Cs₃(B₁₂H₁₂)Br in R-3m, No. 166
functional: r2SCAN meta-GGA
elastic stiffness constant C11: 26.9 GPa
elastic stiffness constant C12: 9.0 GPa
elastic stiffness constant C13: 9.7 GPa
elastic stiffness constant C33: 22.9 GPa
elastic stiffness constant C44: 11.3 GPa
elastic stiffness constant C14: -0.2 GPa

CsSmMnSe3 in Cmcm, at 600 K
functional: r2SCAN+rVV10
lattice component of thermal conductivity (κ_l): 0.69 W/(m·K)
κ_L (isotopically pure): 0.69 W/(m·K)
lattice thermal conductivity at a crystallite size of 100 nm: 0.60 W/(m·K)
lattice component of thermal diffusivity: 0.52 mm²/s
volumetric specific heat at constant volume: 1.32 MJ/(m³ K)
specific-heat-weighted anharmonic phonon linewidth in percent of frequency: 4.5

film of hexagonal Ti(10-10) on emplectite BiCuS₂(001)
functional: r2SCAN+rVV10 with HSE06 band edges
remark: this method failed a lab check: a barrier's change between two metals on one substrate
hole injection barrier: 0.87 eV

δ-tungsten mononitride, magnesium substituting for tungsten, 1 of 18 replaced
functional: DFT (PBEsol)
ΔE_sub: -2.75 eV

EuPd2Si2 in I4/mmm
functional: r2SCAN+rVV10
μ_spin(Eu): 6.70 μ_B

SrRh₆GeSb₃ in P-6m2, No. 187
functional: r2SCAN meta-GGA
wavelength of the dip in reflectivity: 610 nm
minimum reflectance of the dip: 50 %

Ba(SeH)I in C2/m, No. 12
functional: r2SCAN+rVV10
m_e* (DOS): 2.2 m0
N_c at 300 K: 8.3e+19 per cm³
energy distance from the lowest conduction band to the next: 0.37 eV
hole effective mass m_p*: 4.1 m0
hole density-of-states effective mass: 6.0 m0
effective valence band density of states (300 K): 3.7e+20 per cm³

Nb₂VTe₄ in C2/m, No. 12
functional: r2SCAN meta-GGA
EFG V_zz (Nb): -2.68 ×10²¹ V/m²
asymmetry parameter η of the Nb EFG tensor: 0.29
Nb NQCC (absolute value): 20.8 MHz
highest pure quadrupole resonance frequency of niobium: 3.44 MHz
EFG V_zz (V): -0.45 ×10²¹ V/m²
asymmetry parameter η of the V EFG tensor: 0.13